Calculations on CaScIO₆ (space group P3̄1c) with r²SCAN shifted to the HSE06 gap yield a static refractive index n(0) of 1.83, an ion-clamped dielectric constant of 3.34, a 589 nm refractive index of 1.86, a zero-frequency electronic birefringence Δn(0) of 0.087, a Δn at 589 nm of 0.094 and an Abbe no. of 43.

With r²SCAN+rVV10, we obtain for Ni2RhSe6 (space group C2/m) a Ni 3d partial density of states at the Fermi level per eV per Ni atom of 0.17, a Rh 4d partial density of states at the Fermi level per eV per Rh atom of 0.24 and a Se 4p partial density of states at the Fermi level per eV per Se atom of 0.25.

With DFT (r2SCAN), we obtain for HgCd₂S₃ (space group Cc) a refractive index for light polarized along the b axis of 2.552, a refractive index for light polarized at θ = 79° from z and φ = 0° from x of 2.556 and a refractive index for light polarized at θ = 11° from z and φ = 180° from x of 2.568.

With DFT (r2SCAN), we obtain for Hf₂FeCo₂IrAl₂ (space group P4̄m2) an E_form of -0.6 eV/atom.

With DFT (r2SCAN), we obtain for CsSi(P₂O₇)F (space group P2₁) a second-order elastic constant C46 of 0.0 GPa.

With rSCAN, we obtain for ZrSn2S3Se3 (space group P3m1) (remark: doubtful: it includes the strain energy of another functional's geometry) an E_form of -0.9 eV/atom.

Calculations on ScTa4C5 (space group R-3m) with DFT (r2SCAN) yield a second-order elastic constant C11 of 585 GPa, a second-order elastic constant C12 of 150 GPa, a second-order elastic constant C13 of 165 GPa, a second-order elastic constant C33 of 550 GPa, a second-order elastic constant C44 of 231 GPa and a second-order elastic constant C14 of 32.2 GPa.

With DFT (r2SCAN), we obtain for Cu₂AuIn (space group Pmmn) an electric field gradient Vzz at Cu of 1.18 ×10²¹ V/m², a (Vxx − Vyy)/Vzz at the Cu site of 0.69, a Cu quadrupolar coupling constant CQ (absolute value) of 6.29 MHz, a highest-frequency Cu NQR line of 3.39 MHz, an electric field gradient Vzz at In of -1.26 ×10²¹ V/m² and a (Vxx − Vyy)/Vzz at the In site of 0.27.

With DFT (r2SCAN), we obtain for NiRh₄Cu (space group P4/mmm) a mean-field critical temperature of 519 K, a Curie-Weiss temperature θCW of 458 K and a width of the magnon spectrum of 595 meV.

With DFT (r2SCAN), we obtain for MnAu₁₄Sb (space group Amm2) a total magnetic moment per atom of 0.0 Bohr magnetons per atom.

With DFT (r2SCAN), we obtain for CsPbScF6 (space group P312) an atomic volume of 22 Å³/atom.

Calculations on a Sn/Si(001) stack with DFT (r2SCAN) yield a γ_int of 0.654 J/m².

Calculations on CuHgSCl (space group Pbam) with r²SCAN+rVV10 yield a ΔE(VB1–VB2) of 0.00 eV.

With hybrid DFT (HSE06), we obtain for ZrTiGe₂O₈ (space group I4̄m2) ((1+1) SL) a density ρ of 5.160 g/cc, a mean nearest-neighbour distance of 1.789 Å, a lattice constant a of 6.533 Å, a unit-cell edge length c of 6.219 Å, an average nearest-neighbor distance around Zr (CN = 8) of 2.193 Å and an average nearest-neighbor distance around Ti (CN = 8) of 2.127 Å.

Calculations on Hg₂Zn₂O₂(SeO₄)₂·H₂O (space group Pbcm) with DFT (r2SCAN) yield an electron band mass of 0.38 m₀.

Calculations on Co₃Pt₆Cu₂Ni (space group C2/m) with DFT (r2SCAN) yield an atomic volume of 13 Å³/atom.